Computed values

AlAs (110)/InGaP₂ (100) [zincblende (110)], coincidence cell 3 by r2SCAN+rVV10 with dielectric-dependent hybrid r2SCAN band edges (remark: this method missed its lab check) => valence band offset (film relative to the substrate) -0.28 eV, conduction band offset (film relative to the substrate) 0.06 eV
I-42d MgSiAs2(001) on P-4m2 AlInAs2(001) [zincblende (100)], fit 2 by r2SCAN+rVV10 (remark: not checked against measurements) => valence band offset (film relative to the substrate) -0.15 eV, conduction band offset (film relative to the substrate) 0.16 eV
F-43m AlP(111)A on Pnma YCuS2(001) by r2SCAN+rVV10 with HSE06 band edges => valence band offset (film relative to the substrate) 1.00 eV, conduction band offset (film relative to the substrate) 0.616 eV
Cu₂ZnGeS₄ (110)/InP (110) by r2SCAN+rVV10 with HSE06 band edges => valence band offset (film relative to the substrate) -0.597 eV, conduction band offset (film relative to the substrate) -0.317 eV
SrMg₂As₂ (101̄1)/CuInSe₂ (101) by r2SCAN+rVV10 with HSE06 band edges => valence band offset (film relative to the substrate) 0.564 eV, conduction band offset (film relative to the substrate) 1.68 eV
SrBi₂O₄ (100)/MgO (100) by r2SCAN+rVV10 with HSE06 band edges => valence band offset (film relative to the substrate) 0.633 eV, conduction band offset (film relative to the substrate) -2.53 eV
CaSe (100)/SiSe₂ (110), coincidence cell 2 by r2SCAN+rVV10 with HSE06 band edges => valence band offset (film relative to the substrate) 1.68 eV, conduction band offset (film relative to the substrate) 1.87 eV
AlInN₂ (010) [wurtzite (10-10)]/4H SiC (112̄0) by r2SCAN+rVV10 with HSE06 band edges => valence band offset (film relative to the substrate) -0.32 eV, conduction band offset (film relative to the substrate) -0.95 eV
BaTe₂ (112)/PtS (101) by r2SCAN+rVV10 with HSE06 band edges => valence band offset (film relative to the substrate) 0.224 eV, conduction band offset (film relative to the substrate) -0.263 eV
SiGe (110)/KHoS₂ (101̄4) by r2SCAN+rVV10 with HSE06 band edges (remark: 4f levels left out) => valence band offset (film relative to the substrate) 1.75 eV, conduction band offset (film relative to the substrate) -0.42 eV
BeTe (110)/AlInP₂ (100) [zincblende (110)], coincidence cell 3 by r2SCAN+rVV10 with dielectric-dependent hybrid r2SCAN band edges (remark: this method missed its lab check) => valence band offset (film relative to the substrate) 0.18 eV, conduction band offset (film relative to the substrate) 0.53 eV
cubic CdS (110)/GaSb (110) by r2SCAN+rVV10 with HSE06 band edges => valence band offset (film relative to the substrate) -1.93 eV, conduction band offset (film relative to the substrate) -0.434 eV